Computed values

- TmRhO3 in Pnma: r2SCAN (remark: 4f moments left out) magnetic moment 0.00 μB/formula unit
- Pt3BrCl5 in Cm, no. 8: r²SCAN+rVV10 magnetic moment 0.00 μB/formula unit
- CaMg4ZnP4 in P3m1, no. 156: r2SCAN magnetic moment 0.00 μB/formula unit
- MgZr2C in P63/mmc, no. 194: r2SCAN magnetic moment 0.2 μB/formula unit
- LuOs3B2 in P6/mmm, no. 191: r2SCAN magnetic moment 0.00 μB/formula unit
- HgC2O2N2 in Cmce, no. 64: r2SCAN magnetic moment 0.00 μB/formula unit
- CuPtO2 in Pmmm: r²SCAN+U magnetic moment 0.00 μB/formula unit
- Fe7TaO12 in Cc, no. 9: r2SCAN magnetic moment 0.00 μB/formula unit
- NiPd4In in C2/m, no. 12: r2SCAN magnetic moment 1.10 μB/formula unit
- C20H22Cl2CuN2O2 in P-1: r²SCAN+rVV10 magnetic moment 1.00 μB/formula unit
- Pd15VSe32 in P-1, no. 2: r2SCAN magnetic moment 0.00 μB/formula unit
- hercynite (iron aluminate): BEEF-vdW (remark: in its own antiferromagnetic order) magnetic moment 0.00 μB/formula unit
- spinel Y2CdS4 in Fd-3m, no. 227: r2SCAN magnetic moment 0.00 μB/formula unit
- HfTa2B6 in C2/m, no. 12: PBE magnetic moment 0.00 μB/formula unit
- Ba2EuPaO6 in P21/c, no. 14: r2SCAN magnetic moment 6.0 μB/formula unit
- Sc6Ru2Ga in Immm, no. 71: r2SCAN magnetic moment 0.00 μB/formula unit